Computed values

When GeCl2 [P-3m1] is calculated with r²SCAN+rVV10, the total magnetic moment is 0.00 μB per formula unit.